Computed values

* tetragonal CdMoTeO$_6$ (cadmium telluromolybdate) (P-42$_1$m): r2SCAN+rVV10 CBM effective mass 1.60 m_0